- SnHgZn<sub>3</sub>S<sub>3</sub>Te<sub>2</sub> (space group Cm, No. 8): r2SCAN+rVV10 CBM effective mass 0.63 m_0
- Ru<sub>2</sub>NbAl (space group Fm-3m, No. 225): HSE06+SOC CBM effective mass 0.19 m_0
- K2ReI2Cl4 (space group I4/mmm): r2SCAN+rVV10 CBM effective mass 5.90 m_0
- Hf<sub>2</sub>Zr<sub>2</sub>S<sub>7</sub>Se (space group P3m1, No. 156): HSE12 CBM effective mass 0.65 m_0
- LaBiO<sub>2</sub>IBr (space group Imm2, No. 44): r2SCAN+rVV10 CBM effective mass 0.29 m_0
- ScOBr (space group C2/m, No. 12): DFT (LDA) CBM effective mass 2.79 m_0
- C<sub>10</sub>H<sub>4</sub>O<sub>2</sub>S<sub>2</sub> (space group P2<sub>1</sub>/c, No. 14): r2SCAN+rVV10 CBM effective mass 2.50 m_0
- Lu2ScAuO6 (space group P-1): mBJ CBM effective mass 1.93 m_0
- PuClF2 (space group Cmcm): DFT (r2SCAN) CBM effective mass 16.00 m_0
- Mg(XeF<sub>2</sub>)<sub>2</sub>(AsF<sub>6</sub>)<sub>2</sub> (space group Pbam, No. 55): r2SCAN+rVV10 CBM effective mass 5.00 m_0
- MnPtSbO<sub>6</sub> (space group Pc, No. 7): r2SCAN+U CBM effective mass 1.50 m_0
- Ta<sub>2</sub>O<sub>5</sub> (space group Pbam, No. 55), -2% [100] uniaxial strain: mBJ CBM effective mass 0.83 m_0
- Sn<sub>2</sub>PbO<sub>6</sub> (space group Cm, No. 8): N12 CBM effective mass 0.22 m_0
- Rb<sub>2</sub>PbUSe<sub>4</sub> (space group P2/m, No. 10): r2SCAN+rVV10 CBM effective mass 6.10 m_0
- C<sub>16</sub>H<sub>13</sub>BN<sub>2</sub> (space group P2<sub>1</sub>, No. 4): r2SCAN+rVV10 CBM effective mass 2.60 m_0
- Sm<sub>2</sub>Te<sub>3</sub> (space group Pnma, No. 62): r2SCAN+rVV10 CBM effective mass 0.38 m_0
- Mg<sub>2</sub>AtBr<sub>3</sub> (space group P-3m1, No. 164): r2SCAN+rVV10 CBM effective mass 0.27 m_0
- YTaN<sub>2</sub>O (space group P4mm, No. 99), 5 GPa: DFT-PBEsol CBM effective mass 0.20 m_0
- thortveitite-type Y<sub>2</sub>Si<sub>2</sub>O<sub>7</sub>, 3 GPa: vdW-DF-cx CBM effective mass 0.53 m_0
- RbBaHgAs (space group F-43m): LDA (VWN) CBM effective mass 0.17 m_0
- SnBiO<sub>2</sub>Cl (space group I4mm, No. 107): hybrid DFT (HSE06) CBM effective mass 0.30 m_0
- CsYSnI<sub>6</sub> (space group P312, No. 149): r2SCAN+rVV10 CBM effective mass 3.20 m_0
- CdGa2Po4 (space group I-4): r2SCAN+rVV10 CBM effective mass 0.06 m_0
- AuAsSe<sub>4</sub> (space group P-1, No. 2): r2SCAN+D3(BJ) (remark: doubtful) CBM effective mass 0.56 m_0
- Bi<sub>2</sub>SO<sub>5</sub> (space group P1, No. 1), 7.5 GPa: DFT-PBEsol CBM effective mass 0.49 m_0
- Pb<sub>2</sub>HgSSe<sub>2</sub> (space group Cmc2<sub>1</sub>, No. 36): DFT (r2SCAN) CBM effective mass 0.23 m_0
- C<sub>12</sub>H<sub>34</sub>Cl<sub>2</sub>N<sub>4</sub>O<sub>2</sub>P<sub>2</sub>Pt (space group P-1, No. 2): r2SCAN+rVV10 CBM effective mass 2.90 m_0
- CoAlCr4S8 (space group F-43m): DFT (r2SCAN) CBM effective mass 2.10 m_0
- CsBrCl<sub>2</sub> (space group R-3m, No. 166): HISS CBM effective mass 0.87 m_0
- herderite (CaBe(PO<sub>4</sub>)F): DFT (r2SCAN) CBM effective mass 0.64 m_0
- RbCu<sub>2</sub>Br<sub>2</sub>Cl (space group Cmcm, No. 63): r2SCAN+rVV10 CBM effective mass 0.37 m_0
- Rb<sub>2</sub>PdP<sub>2</sub> (space group Cmcm, No. 63): r2SCAN+rVV10 CBM effective mass 1.20 m_0